Computed values

Formula & Symmetry & Theory & Result \\
\hline
Sb$_{2}$RuCoO$_{6}$ & P4mm, no. 99 & rev-vdW-DF2 & unit cell volume (Z = 1) 128.5 Å³ \\
NiCuIn & P3m1 & LDA & unit cell volume 80.29 Å³; number of atoms in the cell 6 \\
InFeCe$_{3}$ & Pm-3m, no. 221 & r²SCAN & unit cell volume (Z = 1) 129.6 Å³ \\
Y2Co17 & P63/mmc & r²SCAN & unit cell volume 476.9 Å³; number of atoms in the cell 38; volume per atom 12.55 Å³ \\
LaY2Rh & Cmcm & r²SCAN & unit cell volume 463.4 Å³; number of atoms in the cell 16 \\
Pb3GeO4 & Cm & rev-vdW-DF2 & unit cell volume 287.9 Å³; number of formula units Z 2 \\
RbLiH2Br4 & I222 & PBEsol+D3 & unit cell volume 406.9 Å³; number of atoms in the cell 16; volume per atom 25.43 Å³ \\
GeSi$_{4}$C$_{5}$ & R3m, no. 160 & GFN1-xTB (tight binding) & unit cell volume (hexagonal axes) 344.0 Å³; number of formula units Z 3; volume per atom 11.47 Å³ \\
Ag$_{10}$TiHf & I4/mmm, no. 139 & HSE06 & unit cell volume 431.1 Å³; number of formula units Z 2; volume per atom 17.96 Å³ \\
ordered Hf$_{0.5}$Ti$_{0.5}$Si & P2$_{1}$/m, no. 11 & PBEsol & unit cell volume 125.3 Å³; number of atoms in the cell 8 \\
TiAg$_{2}$K$_{2}$S$_{4}$ & P1, no. 1 & MACE-MPA-0 (machine-learned potential) & unit cell volume (18 atoms) 485.8 Å³; volume per atom 26.99 Å³ \\
Zr$_{2}$SrPbO$_{6}$ & P4/mmm, no. 123 & LDA & unit cell volume 138.6 Å³; number of atoms in the cell 10 \\
FeB-type TiSi & Pnma & r²SCAN & unit cell volume 118.4 Å³; number of formula units Z 4 \\
MgAu$_2$SiTe$_4$ & I$\bar{4}$2m & optB88-vdW & unit cell volume (Z = 2) 507.8 Å³; volume per atom 31.74 Å³ \\
ordered SnS$_{0.5}$Te$_{0.5}$ & Pm, no. 6 & PBEsol & unit cell volume (4 atoms) 116.0 Å³; volume per atom 29.00 Å³ \\
WFe$_{3}$Zr$_{2}$ & R-3m, no. 166 & PET-OMat-S (machine-learned potential) & unit cell volume (hexagonal axes) 272.3 Å³; number of atoms in the cell 18; volume per atom 15.13 Å³ \\